DFT results

Task: estimate the DFT-PBEsol result for FeNiPt2 (space group P4/mmm, No. 123).
Answer: electron-phonon coupling strength in the minority spin channel 0.38 and λ_tr (minority spin) 0.45

Q: What does DFT-PBEsol give for CrZn8 (space group I4/mmm, No. 139)?
A: The electron-phonon coupling strength in the minority spin channel is 0.39 and the λ_tr (minority spin) is 0.36.

Q: What does DFT-r2SCAN give for Pd15P2 (space group R-3, No. 148)?
A: The electron–phonon coupling constant λ is 0.15, the Σλ_ν/λ for the three lowest phonon branches (ν = 1–3) is 21 %, the superconducting transition temperature is 0.00 K, the anisotropic superconducting transition temperature is 0.00 K, the phonon-enhanced Sommerfeld coefficient is 15 mJ/(K² mol of formula units) and the density of states at the Fermi level for both spins is 0.33 per eV per atom.

Task: estimate the DFT-PBEsol result for Co4Al3Si (space group P4/mmm).
Answer: electron-phonon coupling strength in the minority spin channel 0.053 and λ_tr (minority spin) 0.053

Q: What does DFT-r2SCAN give for TiRhPdCu (space group Pmmm, No. 47)?
A: The electron–phonon coupling constant λ is 0.09, the Σλ_ν/λ for the three lowest phonon branches (ν = 1–3) is 21 %, the superconducting transition temperature is 0.00 K, the anisotropic superconducting transition temperature is 0.00 K, the phonon-enhanced Sommerfeld coefficient is 1.9 mJ/(K² mol of formula units) and the density of states at the Fermi level for both spins is 0.19 per eV per atom.

Q: What does PBEsol with spin–orbit coupling give for La2IrAu3Ge4 (space group P4mm, No. 99)?
A: The electron–phonon coupling constant λ is 0.44, the Σλ_ν/λ for the three lowest phonon branches (ν = 1–3) is 24 %, the superconducting transition temperature is 0.36 K, the anisotropic superconducting transition temperature is 0.36 K, the T_c^McMillan is 0.43 K and the Allen-Dynes superconducting critical temperature is 0.44 K.

Task: estimate the DFT-r2SCAN result for Ho2AlSi2 (space group Immm, No. 71).
Answer: electron–phonon coupling constant λ 0.38, Σλ_ν/λ for the three lowest phonon branches (ν = 1–3) 21 %, superconducting T_c without 4f moments 0.24 K, anisotropic superconducting T_c neglecting 4f magnetic moments 0.31 K, McMillan T_c neglecting 4f magnetic moments 0.29 K and superconducting transition temperature from the Allen–Dynes equation without 4f moments 0.29 K

Task: estimate the DFT-r2SCAN result for RhGa4Al (space group I4/mcm, No. 140).
Answer: electron–phonon coupling constant λ 0.84, Σλ_ν/λ for the three lowest phonon branches (ν = 1–3) 20 %, superconducting transition temperature 6.2 K, anisotropic superconducting transition temperature 6.3 K, T_c^McMillan 6.5 K and Allen-Dynes superconducting critical temperature 6.8 K

Task: estimate the PBEsol with spin–orbit coupling result for BaAuGa (space group P213, No. 198).
Answer: electron–phonon coupling constant λ 0.20, Σλ_ν/λ for the three lowest phonon branches (ν = 1–3) 18 %, superconducting transition temperature 0.00 K, anisotropic superconducting transition temperature 0.00 K, phonon-enhanced Sommerfeld coefficient 2.0 mJ/(K² mol of formula units) and density of states at the Fermi level for both spins 0.24 per eV per atom

Q: What does DFT-r2SCAN give for HoAu2In (space group Fm-3m)?
A: The electron–phonon coupling constant λ is 0.68, the Σλ_ν/λ for the three lowest phonon branches (ν = 1–3) is 60 %, the superconducting T_c without 4f moments is 1.5 K, the anisotropic superconducting T_c neglecting 4f magnetic moments is 1.6 K, the McMillan T_c neglecting 4f magnetic moments is 1.7 K and the superconducting transition temperature from the Allen–Dynes equation without 4f moments is 1.7 K.

Task: estimate the DFT-r2SCAN result for L21 Ni2TaAl.
Answer: electron–phonon coupling constant λ 0.86, Σλ_ν/λ for the three lowest phonon branches (ν = 1–3) 77 %, superconducting transition temperature 4.1 K, anisotropic superconducting transition temperature 4.3 K, T_c^McMillan 4.5 K and Allen-Dynes superconducting critical temperature 4.7 K

Q: What does DFT-r2SCAN give for Nb2CS MAX phase (space group P63/mmc, No. 194)?
A: The electron–phonon coupling constant λ is 0.93, the Σλ_ν/λ for the three lowest phonon branches (ν = 1–3) is 30 %, the superconducting transition temperature is 11 K, the anisotropic superconducting transition temperature is 12 K, the T_c^McMillan is 12 K and the Allen-Dynes superconducting critical temperature is 13 K.
As measured, it has a superconducting temperature of 5 K (MAX phase).